Computed values

compound, symmetry, method, unit cell volume (12 atoms) [Å³]
MoOSe, #198, r2SCAN, 177.0